According to r2SCAN+rVV10, K$_4$La$_3$PaS$_8$ (space group No. 166) has a Fermi-level density of states g(E$_F$) in the presence of SOC of 0.45 per eV per atom.
At the r²SCAN level, Ce$_2$Co$_3$Si$_5$ (space group No. 72) shows a density of states at the Fermi level of 0.36 per eV per atom.
At the r2SCAN+rVV10 level, glassy Hf–Al–O–N (34.7 at.% Hf, 3.9 at.% Al, 33.8 at.% O and 27.6 at.% N) (remark: a learned potential made the glass) shows a harmonic c$_V$ at 100 K of 0.111 J/g·K, a harmonic c$_V$ at 150 K of 0.162 J/g·K, a harmonic c$_V$ at 200 K of 0.202 J/g·K, a harmonic c$_V$ at 250 K of 0.234 J/g·K, a harmonic c$_V$ at 300 K of 0.257 J/g·K and a harmonic c$_V$ at 400 K of 0.288 J/g·K.
In the lab, RhBi2 (arsenopyrite, P21/c) shows a density of 11.79 g/cm³ (298 K). According to r2SCAN+rVV10, β-RhBi$_2$ has a G-modulus of 19.9 GPa, a modulus of elasticity in tension of 52.4 GPa, a Poisson ratio of 0.32, a calculated density of 11.3 g/cc, a B of 43.4 GPa and a universal anisotropy of 4.4.
According to r²SCAN, Hf2Ni9Al (space group P4/mmm) has an atomic volume of 12.0 Å³ per atom.
At the PBE0 level, the (S$_{O}$–Al$_{Hf}$) defect complex in monoclinic hafnium oxide (space group No. 14) (remark: Al_Hf–S_O(+7) has rearranged away from the named sites; the host may rearrange around Al_Hf–S_O(+7); Al_Hf–S_O(+7) may not be converged; the host may rearrange around Al_Hf–S_O(+5); Al_Hf–S_O(+5) may not be converged; a level of Al_Hf–S_O may be missing) shows a (5+/7+) defect level above the top of the valence band of 0.97 eV.
According to GGA-PBEsol, the (110) surface of HfRhNiSn (space group F-43m) (4.5 Å film) has a work function of 4.16 eV.
At the DD-r2SCANH level, TlNbF$_8$ (space group No. 38) shows a theoretical energy gap of 5.52 eV.
At the r²SCAN level, sodium cuprate(III) (space group No. 12) (300 K) shows a phonon frequency below which 50% of the heat is carried for a grain size of 100 nm of 144 cm^-1 and a phonon frequency below which 90% of the heat is carried for a grain size of 100 nm of 294 cm^-1.
At the HSE06 level, Y$_4$Ag$_3$Zn (space group No. 123) shows a near-Fermi-level density of states (DOS, window half-width ≈ 0.2 eV) of 0.542 states/eV per atom.
At the r²SCAN level, KFeIrP$_2$ (space group No. 119) shows an average Bader volume of K of 20.3 Å^3, an average Bader volume of Fe of 11.6 Å^3, an average Bader volume of Ir of 20.7 Å^3 and an average Bader volume of P of 23.0 Å^3.
According to r2SCAN+rVV10 shifted to the HSE06 gap, C14H10N4O6S (space group P-1) has a zero-frequency electronic refractive index of 2.06, an ion-clamped dielectric constant of 4.26, a n(589 nm) of 2.37, a long-wavelength refractive-index anisotropy of 0.660, a Δn at 589 nm of 0.957 and a threshold energy for direct absorption of 1 per micrometer of 2.45 eV.
According to GGA-PBEsol, Ba$_2$FeO$_3$ (space group No. 71) has an atomic volume of 16.4 Å³ per atom.
At the r²SCAN level, YRh4CuSn2 (space group R-3m) shows an ε′(633 nm) of 7.5 and an optical dielectric constant (imaginary part, 633 nm) of 19.
At the r²SCAN level, the ZrW$_4$Cu (001) surface (space group No. 129) shows a surface energy of 1.85 J m⁻².
At the r²SCAN level, SrRuF6 (space group P-1) shows a valence-band effective DOS at 300 K of 1.5e+21 per cm³ and a ΔE to VB top of opposite spin of 0.73 eV.
At the r²SCAN level, BaLaTi$_2$S$_5$ (space group No. 123) shows a calculated density of 4.436 g/cc, a mean nearest-neighbour distance of 2.552 Å, a lattice constant a of 4.777 Å, a length of lattice vector c of 8.731 Å and an average of the 2 shortest interatomic distances from the S site of 2.385 Å.
According to r2SCAN + SOC, hole transport in Cu$_2$CdSiSe$_4$ (space group No. 121) (remark: The undoped crystal's own electrons and holes change the coefficient by 10 μV/K or more up to 10¹⁹ per cm³ at 900 K, and the second set's often at heavier doping and lower temperature too. Those values hang on the gap, and on giving electrons and holes the same relaxation time. r2SCAN usually makes a gap too narrow. HSE06 gives these bands a gap of 1.45 eV) has a maximum power factor per unit relaxation time (PF/τ) at 300 K of 18 ×10¹⁰ W/(m K² s), a maximum power factor per unit relaxation time (PF/τ) at 600 K of 55 ×10¹⁰ W/(m K² s) and a maximum power factor per unit relaxation time (PF/τ) at 900 K of 81 ×10¹⁰ W/(m K² s).
According to r²SCAN, La2IrGa8 (space group P4/mmm) has a 450 nm reflectance of 63 %, a 550 nm reflectance of 64 %, a 633 nm reflectance of 63 % and a 650 nm reflectance of 63 %.
According to PET-OMAD-S (machine-learned potential), In$_2$B$_2$NSb$_3$ (space group No. 156) has a modulus of rigidity (Hill average) of 18.14 GPa, a VRH Young's modulus of 49.65 GPa, a stiffness matrix element C11 of 135.5 GPa, a stiffness matrix element C12 of 53.34 GPa, a stiffness matrix element C13 of 30.40 GPa and a stiffness matrix element C33 of 88.05 GPa.
According to r²SCAN, HfTiNbAu (space group No. 99) (remark: metallic, and in good metals electrons carry most of the heat) has a carrier thermal conductivity at 300 K according to the Wiedemann–Franz law of 25 W/m·K, a K/μ of 3.49, a speed of sound (longitudinal) of 4.15 km s⁻¹, a shear-wave speed c$_s$ of 1.89 km s⁻¹, an average acoustic velocity of 2.13 km s⁻¹, a Debye temperature T$_D$ of 241 K and a κ$_{min}$ of 0.64 W/m·K.
According to r²SCAN, the SnV$_4$O$_{12}$ (001) surface (space group No. 5) (outermost layer O, subsurface a half-occupied layer of V and O) has a surface energy of 0.64 J m⁻².
At the r2SCAN+rVV10 level, C$_{18}$H$_{14}$F$_4$I$_2$N$_2$S$_2$ (space group No. 2) shows a zz component of the N electric-field-gradient tensor in its principal axis system of -6.33 ×10²¹ V/m², a nitrogen electric field gradient (EFG) asymmetry parameter of 0.20, a N quadrupolar coupling constant C$_Q$ (absolute value) of 3.13 MHz, a highest pure quadrupole resonance frequency of nitrogen of 2.51 MHz, a zz component of the S electric-field-gradient tensor in its principal axis system of 16.4 ×10²¹ V/m² and a sulfur electric field gradient (EFG) asymmetry parameter of 0.73.
According to r2SCAN+rVV10, glassy In$_{22.6}$Ge$_{9.3}$Zr$_{5.2}$O$_{62.9}$ (remark: a learned potential made the glass) has a Cahill-Pohl minimum thermal conductivity at 300 K of 0.90 W/m·K, a Cahill–Pohl κ$_{min}$ in the high-temperature limit of 1.0 W/m·K, a v$_L$ of 4.89 km s⁻¹ and a shear wave speed of 2.50 km s⁻¹.